Calculated properties

Task: estimate the DFT-PBEsol result for GeO4Si [Cmmm] (-2% biaxial strain in the (001) plane).
Answer: elastic strain energy 10.40 meV per atom and ⟨σ∥⟩ (tension positive) -9.913 GPa

Task: estimate the EAM (force field) result for Ag3Al2Co2 [C2/m] (-2.4% biaxial strain in the (001) plane, other dimensions held) (remark: doubtful: it relaxed to a cell whose proportions differ from the given one's by over 8%).
Answer: elastic strain energy 16.62 meV per atom and ⟨σ∥⟩ (tension positive) -7.573 GPa